Calculated properties

Q: What does DFT-r2SCAN give for LaMnAl3 [I-4m2]?
A: The unit cell volume is 210.7 Å³ and the number of atoms in the cell is 10.

Task: estimate the r2SCAN+rVV10 result for KLi2BO3 [Pnma].
Answer: unit cell volume (28 atoms) 320.0 Å³ and volume per atom 11.43 Å³

Q: What does PET-OMat-S (machine-learned potential) give for Li2SiSe3 [Cc]?
A: The unit cell volume (Z = 4) is 562.1 Å³.

Q: What does optPBE-vdW give for GaSnSbTe4 [R3m]?
A: The unit cell volume (hexagonal axes) is 672.8 Å³ and the number of atoms in the cell is 21.

Q: What does DFT-r2SCAN give for NpRhIrGaSi [P4/nmm]?
A: The unit cell volume (10 atoms) is 174.1 Å³.

Q: What does DFT-PBEsol give for Gd4BiSbC4 [P4/mmm]?
A: The unit cell volume (Z = 1) is 198.1 Å³.

Q: What does DFT-HSE06 give for SrLaCo [Cmcm]?
A: The unit cell volume (Z = 4) is 405.7 Å³.

Task: estimate the BEEF-vdW result for magnesium molybdate (MgMoO4) [P21/c].
Answer: unit cell volume 656.1 Å³ and number of formula units Z 4

Q: What does DFT-PBEsol give for V15Bi [Fm-3]?
A: The unit cell volume (64 atoms) is 876.8 Å³ and the volume per atom is 13.70 Å³.

Q: What does SevenNet-0 (machine-learned potential) give for cupric oxide (CuO) [P63mc]?
A: The unit cell volume is 46.55 Å³ and the number of atoms in the cell is 4.

Q: What does DFT-r2SCAN give for dicobalt nitride (Co2N) [Pbcn]?
A: The unit cell volume is 109.8 Å³ and the number of formula units Z is 4.

Q: What does DFT-PBEsol give for Pd2AuAl3 [P4/mmm]?
A: The unit cell volume is 87.94 Å³ and the number of formula units Z is 1.